tetragonal HgPb$_5$Bi$_2$ (space group #139) | r2SCAN | net moment per formula unit: 0.00 μB
orthorhombic Cs$_2$BeSiS$_4$ (space group #22) | PBE | total spin moment: 0.00 μB/formula unit
CoPt3Ni4 (space group Imm2) | LDA (remark: another spin order may be lower) | net magnetic moment: 5.16 μB per formula unit
V3Cr5Ag2 (space group P4/nmm) | r2SCAN (remark: the magnetic order is undecided) | magnetic moment: 1.22 μB/formula unit
trigonal Bi$_4$GeSe$_7$ (space group #164) | r2SCAN+D4 | total spin moment per formula unit: 0.00 μB
cubic MgCo$_4$Zn (space group #216) | r2SCAN | total spin moment: 6.7 μB/formula unit
tetragonal MgZr$_5$Cu$_2$ (space group #123) | r2SCAN | magnetic moment: 1.02 μB/formula unit
monoclinic TlAgVI$_6$ (space group #5) | r2SCAN+U+rVV10 | net magnetic moment: 0.00 μB per formula unit
tetragonal NaAlTe$_2$ (space group #140) | r2SCAN+rVV10 | total spin moment: 0.00 μB per formula unit
HfBiH (space group P-6m2) | optB86b-vdW | magnetic moment per formula unit: 0.00 μB
tetragonal CoCu$_2$Ni$_2$ (space group #107) | r2SCAN (remark: another spin order may be lower) | total spin moment per formula unit: 2.80 μB
monoclinic TlCrCl$_3$ (space group #15) | r2SCAN+U+rVV10 | magnetic moment: 4.0 μB per formula unit
tetragonal Tl$_4$CuCrF$_8$ (space group #123) | r2SCAN (remark: another spin order may be lower) | magnetic moment per formula unit: 3.82 μB
tetragonal PbPo$_2$ (space group #140) | r2SCAN+rVV10 | magnetic moment per formula unit: 0.00 μB
orthorhombic Na$_2$MnNb$_2$O$_7$ (space group #63) | r2SCAN | magnetic moment: 0.00 μB per formula unit
monoclinic Sc$_2$AlO$_3$(BO$_3$) (space group #11) | r2SCAN | magnetic moment: 0.00 μB/formula unit
rhombohedral CuZnVO$_4$ (space group #146) | r2SCAN+U+rVV10 | magnetic moment per formula unit: 0.00 μB
orthorhombic RuPt$_4$NiAl$_4$ (space group #38) | HSE12s (remark: another spin order may be lower) | total spin moment per formula unit: 1.41 μB
orthorhombic ReRh (space group #51) | PBEsol | total magnetic moment: 0.00 μB per formula unit
triclinic UNi$_2$P$_2$O$_{10}$ (space group #2) | r2SCAN | total magnetic moment: 0.00 μB per formula unit
orthorhombic Li$_6$O(CO$_3$)$_2$ (space group #71) | r2SCAN | total spin moment: 0.00 μB/formula unit
antiperovskite Nd3SnN (space group Pm-3m) | r2SCAN (remark: 4f moments left out) | total magnetic moment: 0.00 μB/formula unit
Hf6Zr2N (space group Fm-3m) | r2SCAN | net moment: 0.00 μB/formula unit
orthorhombic Mn$_3$Fe$_9$Co$_4$ (space group #47) | PBEsol (remark: another spin order may be lower) | magnetic moment: 32.85 μB per formula unit
orthorhombic Mg$_2$Rh$_3$P$_3$ (space group #71) | r2SCAN | total magnetic moment: 0.00 μB/formula unit
monoclinic barium tellurite (BaTeO$_3$) (space group #11) | r2SCAN | net moment: 0.00 μB/formula unit
rhombohedral La$_2$YFe$_9$ (space group #166) | r2SCAN | magnetic moment per formula unit: 20.74 μB
monoclinic NiRhF$_4$ (space group #12) | r2SCAN+U | magnetic moment: 0.00 μB/formula unit
rhombohedral Ti$_3$Co$_4$Ga (space group #166) | PBEsol | total magnetic moment per formula unit: 2.82 μB
trigonal CsLi$_3$Pt$_6$ (space group #162) | r2SCAN | magnetic moment per formula unit: 0.00 μB
tetragonal ZrMnFeIr$_5$ (space group #123) | r2SCAN | magnetic moment per formula unit: 0.00 μB
tetragonal TaW$_2$In (space group #129) | r2SCAN+rVV10 | total spin moment per formula unit: 0.00 μB